Simulation summary

Crystal, Symmetry, Method, Remark, Result
ScPb2TaO6, No. 87, DFT-PBEsol, -, volume of the conventional unit cell (Z = 2) 263.6 Å³
PbMgSe2, No. 59, DFT (LDA), -, unit-cell volume 215.6 Å³; number of atoms in the cell 8; volume per atom 26.95 Å³
Ta6SnSi, No. 200, PET-OMAD-S (machine-learned potential), -, unit cell volume 137.8 Å³; number of atoms in the cell 8
HfCrN2, No. 187, DFT (r2SCAN), doubtful, unit cell volume (4 atoms) 41.99 Å³
MgCd3Te4, No. 160, DFT (LDA), -, cell volume V (hexagonal axes) 792.1 Å³; number of formula units Z 3
GaAl4N5, No. 87, hybrid DFT (HSE06), -, volume of the conventional unit cell 168.5 Å³; number of formula units Z 2
KWSbO6, No. 46, DFT (r2SCAN), -, volume of the unit cell 547.6 Å³; number of atoms in the cell 36
Be2AsN3, Cmc21, PET-OMAD-S (machine-learned potential), -, cell volume V 208.3 Å³; number of formula units Z 4
LiAlO2, P63/mmc, DFT-PBE, -, volume of the conventional unit cell 79.84 Å³; number of atoms in the cell 8
calcium titanium trioxide, No. 99, DFT-PBEsol, doubtful: it relaxed to a cell whose proportions differ from the given one's by over 8%, unit cell volume (Z = 1) 58.31 Å³
Pb3GeTeSe3, No. 8, DFT-PBEsol, doubtful, volume of the conventional unit cell (Z = 2) 476.9 Å³
Hf4SnC2Se, No. 187, optB86b-vdW, -, unit-cell volume (Z = 1) 132.2 Å³
SnSiO4, No. 3, DFT (r2SCAN), -, unit cell volume 250.9 Å³; number of atoms in the cell 18; volume per atom 13.94 Å³
Ba4Sr4Ca3, No. 12, DFT (r2SCAN), -, cell volume (Z = 2) 1237 Å³; volume per atom 56.24 Å³
arsenic, No. 221, r2SCAN+rVV10, -, unit cell volume 19.94 Å³; number of atoms in the cell 1
Ga2AlN3, P63mc, DFT-PBEsol, -, cell volume V 133.0 Å³; number of formula units Z 2
MgYNO, No. 26, DFT (r2SCAN), -, volume of the unit cell (Z = 2) 115.0 Å³; volume per atom 14.37 Å³
MgCdZn4S6, No. 8, hybrid DFT (HSE06), -, cell volume V 510.5 Å³; number of formula units Z 2
NbNiB, No. 62, DFT (r2SCAN), -, volume of the unit cell (12 atoms) 131.3 Å³
ReO3-type aluminium trifluoride, -, DFT (r2SCAN), -, cell volume 46.48 Å³; number of formula units Z 1
Fe2MoO6, No. 5, r2SCAN+U, -, cell volume V 853.2 Å³; number of atoms in the cell 54
YMgAu, No. 189, DFT (r2SCAN), -, cell volume (9 atoms) 203.0 Å³
Sr2HfSnO6, No. 87, SevenNet-0 (machine-learned potential), -, volume of the conventional unit cell 276.8 Å³; number of formula units Z 2
CsTaB2O6, Pmn21, r2SCAN+rVV10, -, unit cell volume 288.0 Å³; number of atoms in the cell 20